Computed values

| formula | symmetry | functional | result |
|---|---|---|---|
| Mo | - | RPBE | unit-cell volume 32.09 Å³; number of atoms in the cell 2 |
| Ni4HgSb | C2/m | HSE06 | conventional cell volume 163.0 Å³; number of atoms in the cell 12; volume per atom 13.59 Å³ |
| tetragonal Hf₂₄Si₇PoO₆₄ | P-42m | r²SCAN | conventional cell volume (96 atoms) 1026 Å³ |
| C15 Laves phase BaPd2 | Fd-3m | PBE | unit cell volume 529.2 Å³; number of formula units Z 8 |
| Tb₃Fe₅O₁₂ garnet | - | optB88-vdW | volume of the unit cell (160 atoms) 1904 Å³ |
| hexagonal Mg₃Zn₄Si₂ | P-62m | PBEsol | unit-cell volume 148.3 Å³; number of atoms in the cell 9; volume per atom 16.47 Å³ |
| rhombohedral Fe₆GeO₈ | R-3 | r2SCAN+U | cell volume V (hexagonal axes, 45 atoms) 483.8 Å³ |
| orthorhombic SO₂Cl₂ | Fdd2 | rVV10 | cell volume V 834.8 Å³; number of formula units Z 8 |
| Ag6Au5Zn | C2/m | r²SCAN | volume of the unit cell 410.2 Å³; number of formula units Z 2 |
| orthorhombic TaSbO₅ | Cmcm | SevenNet-0 (machine-learned potential) | cell volume V (28 atoms) 532.4 Å³ |
| orthorhombic SrYAuSeTe₂ | Cmcm | r2SCAN+D3(BJ)-ATM | unit-cell volume (Z = 4) 677.3 Å³; volume per atom 28.22 Å³ |
| cubic Li | Im-3m | AM05 | unit-cell volume 41.43 Å³; number of atoms in the cell 2 |
| tetragonal SnC | P4₂/mnm | rev-vdW-DF2 | conventional cell volume 136.5 Å³; number of atoms in the cell 8; volume per atom 17.06 Å³ |
| monoclinic ordered InSe₀.₇₅S₀.₂₅ | C2/m | PBE+D3(BJ) | cell volume 916.4 Å³; number of atoms in the cell 32 |
| hexagonal Ta₄AuC₂Bi | P-6m2 | PET-MAD-S 1.6 (machine-learned potential) | unit cell volume 125.2 Å³; number of formula units Z 1 |
| tetragonal ZnAuAlTe₄ | I-4 | PBEsol | unit cell volume 400.3 Å³; number of atoms in the cell 14 |